* tetragonal Co₂InZn in P4/mmm, tetragonal: HSEsol lowest zone-center optical phonon frequency (negative if imaginary) 113.8 1/cm
* hexagonal NiRu₅ in P6̄m2, hexagonal, +3.6% uniaxial strain along [1-100], other dimensions held: PET-OMat-S (machine-learned potential) lowest zone-center optical phonon frequency (negative if imaginary) 80.13 1/cm
* trigonal AlN₂Sc in P3m1, trigonal, -1.5% uniaxial strain along [11-20]: r²SCAN lowest zone-center optical phonon frequency (negative if imaginary) 203.3 1/cm, lattice thermal conductivity (κ_xx + κ_yy + κ_zz)/3 at room temperature 73.53 W m-1 K-1, κ_lat ⊥ c at room temperature 81.60 W m-1 K-1, κ_L,c(300 K) 57.37 W m-1 K-1, directionally averaged lattice thermal conductivity at room temperature without isotope scattering 73.56 W m-1 K-1
* Al4NAs2Sb in I-42m, at 0.5 GPa: GGA-PBEsol lowest zone-center optical phonon frequency (negative if imaginary) 92.30 1/cm